Simulation summary

1. Mo4Se5Te3 (space group Cm): B3LYP computed largest E_g near the Fermi energy 1.606 eV, computed ε(lowest unoccupied) − ε(highest occupied) 1.606 eV
2. HfZrO4, B migration by the interstitial mechanism, ordered ferroelectric, charge +3: RPA+ on r²SCAN's orbitals (remark: this method missed its lab check) ΔE_m ([1 0 0] direction) 0.80 eV
3. ordered K1.5Li1.5As (space group #166): r²SCAN+rVV10 ⟨q_Bader⟩(K) 0.74 e, ⟨q_Bader⟩(Li) 0.84 e, ⟨q_Bader⟩(As) -2.38 e
4. Mn2AmCmO6 (space group Pmn21): r²SCAN+U Cm 6d electron count per atom (filled states) 1.2, occupied Cm 6d band center relative to the Fermi level -4.62 eV, Cm 5f electron count per atom (filled states) 7.1, occupied Cm 5f band center relative to the Fermi level -2.12 eV, O 2p orbital occupancy per atom 4.9, occupied O 2p band centre relative to E_F -4.14 eV
5. Lu1.5Bi0.5Sn2O7 (space group #227), random mixed crystal: r²SCAN mean atomic volume 12.7 Å^3/atom
6. Bi2ZnO4 (space group C2/m): r²SCAN energy above the convex hull 61 meV per atom, crystal binding energy relative to isolated atoms 3.81 eV atom⁻¹, ρ 8.62 g/cc, energy of formation including the spin-orbit interaction -1.205 eV atom⁻¹
7. lithium aluminum selenide (space group #33): r²SCAN refractive index for light polarized along the a axis 2.141, refractive index for polarisation parallel to the b-axis 2.112, n (E ∥ c) 2.148
8. Bi(SeO3)Cl (space group Pnma), at 300 K: r²SCAN κ_lat 1.0 W/mK, κ_lat without phonon-isotope scattering 1.0 W/mK, lattice thermal conductivity at a crystallite size of 100 nm 0.93 W/mK, phononic thermal diffusivity 0.56 mm²/s, C_V 1.84 MJ/(m³ K), heat-capacity-weighted anharmonic linewidth (% of frequency) 6.2